First-principles data

Calculations on tetragonal RbIn(PO₄)(OH) [P4₃2₁2] with DFT-r2SCAN yield a distance to the convex hull of 0.0 meV per atom, a crystal binding energy relative to isolated atoms of 4.68 eV atom⁻¹ and a crystallographic density D_x of 4.16 g/cm³. In experiments on RbIn(PO4)(OH) (tetragonal), the density is 4.2 g/cm³ (calculated from X-ray cell).
With r2SCAN+U+rVV10, we obtain for cubic Cs₂HgMnBr₆ [Fm3̄m] a distance to the convex hull of 24 meV per atom, a crystallographic density D_x of 5.11 g/cm³ and a SOC-corrected formation energy of -1.385 eV atom⁻¹.
Calculations on NdClF2 [Cmcm] with DFT-r2SCAN (remark: 4f levels left out) yield a distance to the convex hull of 0.0 meV per atom and a crystallographic density D_x of 5.17 g/cm³.
Calculations on tetragonal Ba₂CaPbF₈ [I4/mmm] with DFT-r2SCAN yield a distance to the convex hull of 35 meV per atom, a crystal binding energy relative to isolated atoms of 5.09 eV atom⁻¹, a crystallographic density D_x of 5.34 g/cm³ and a SOC-corrected formation energy of -3.725 eV atom⁻¹.
With DFT-r2SCAN, we obtain for orthorhombic GaCmO₃ [Pnma] a distance to the convex hull of 15 meV per atom, a crystal binding energy relative to isolated atoms of 5.86 eV atom⁻¹, a crystallographic density D_x of 10.52 g/cm³, a net magnetic moment of 0.00 μB per formula unit and a SOC-corrected formation energy of -2.817 eV atom⁻¹.
Calculations on trigonal Ti₂NbO₆ [P3̄1m] with r2SCAN+U yield a distance to the convex hull of 50 meV per atom and a crystallographic density D_x of 4.90 g/cm³.
Calculations on Cu3PSe4 [Pmn21] with DFT-r2SCAN yield a distance to the convex hull of 0.0 meV per atom, a crystal binding energy relative to isolated atoms of 3.35 eV atom⁻¹ and a crystallographic density D_x of 5.47 g/cm³.
With r2SCAN+rVV10, we obtain for Cs2N2Br [C2/m] a distance to the convex hull of 35 meV per atom, a crystal binding energy relative to isolated atoms of 3.49 eV atom⁻¹ and a crystallographic density D_x of 3.67 g/cm³.